Q: What does WC give for TaNbAl2 (Fm-3m, No. 225) (at the lattice parameters of TaNbMo2)?
A: The density of electronic states g(E) within roughly 0.2 eV on either side of the Fermi level is 1.022 states/eV per atom and the average band velocity magnitude at EF is 4.102 10⁵ m/s.

Task: estimate the GGA-PBE result for Nb2TaC3 (P-3m1, No. 164) (at the lattice parameters of Hf2TaC3).
Answer: density of electronic states g(E) within roughly 0.2 eV on either side of the Fermi level 0.342 states/eV per atom

Task: estimate the WC result for AlB2-type magnesium diboride.
Answer: density of electronic states g(E) within roughly 0.2 eV on either side of the Fermi level 0.236 states/eV per atom and average band velocity magnitude at EF 8.354 10⁵ m/s

Task: estimate the GGA-PBEsol result for B2 IrAl (remark: doubtful).
Answer: density of electronic states g(E) within roughly 0.2 eV on either side of the Fermi level 0.268 states/eV per atom